formula & symmetry & theory & calculated smallest direct gap [eV] \\
\hline
InNb$_3$O$_9$ & P2$_1$, monoclinic & r2SCAN meta-GGA & 3.40 \\